Task: estimate the r²SCAN + SOC result for V3CrCo12 [P4/mmm].
Answer: spin magnetisation 0.43 T